Computed values

triclinic Cu2Mg3(AsO4)4 (P1) was studied in strained cells' stresses (r²SCAN+U), where its longitudinal elastic constant cl (input to AMSET) equals 95 GPa. Within strained cells' stresses (r²SCAN+rVV10), Mg7Sn2Sb2 (Fd-3m) (temperature: 300, bands: hse06, carriers: electrons, doping: 19) is found to have a longitudinal elastic constant cl (input to AMSET) of 87 GPa. CsGaS2-mC16 (C2/c) was studied in strained cells' stresses (r²SCAN+rVV10), where its longitudinal elastic constant cl (input to AMSET) equals 31 GPa. rhombohedral HgZn4Se5 (R3m) was studied in strained cells' stresses (r²SCAN+rVV10), where its longitudinal elastic constant cl (input to AMSET) equals 97 GPa. rhombohedral Bi3AsTe6 (R3m) was studied in strained cells' stresses (r²SCAN+rVV10), where its longitudinal elastic constant cl (input to AMSET) equals 56 GPa. Within strained cells' stresses (r²SCAN), orthorhombic Sn7GeO16 (Immm) is found to have a longitudinal elastic constant cl (input to AMSET) of 345 GPa. Within strained cells' stresses (r²SCAN), rhombohedral SrZrN2 (R-3m) is found to have a longitudinal elastic constant cl (input to AMSET) of 318 GPa. orthorhombic ZnInAsSe (Pmn2_1) (temperature: 600, bands: hse06, carriers: holes, doping: 19) was studied in strained cells' stresses (r²SCAN+rVV10), where its longitudinal elastic constant cl (input to AMSET) equals 99 GPa. CdAlSbTe (R3m) (temperature: 900, carriers: electrons, doping: 19) was studied in strained cells' stresses (r²SCAN+rVV10), where its longitudinal elastic constant cl (input to AMSET) equals 79 GPa. Within strained cells' stresses (r²SCAN), trigonal CsCu3S2 (P-3m1) (temperature: 900, bands: hse06, carriers: holes, doping: 19) is found to have a longitudinal elastic constant cl (input to AMSET) of 31 GPa. orthorhombic CaB2C6 (Fmm2) was studied in strained cells' stresses (r²SCAN+rVV10), where its longitudinal elastic constant cl (input to AMSET) equals 260 GPa. Within strained cells' stresses (r²SCAN+rVV10), orthorhombic Sr2HfSe4 (Pbam) (temperature: 900, bands: hse06, carriers: electrons, doping: 19) is found to have a longitudinal elastic constant cl (input to AMSET) of 87 GPa.